Li2ScInI6 (space group Fm-3m) / DFT-PBE / unit cell volume (Z = 4): 1858 Å³ / volume per atom: 46.44 Å³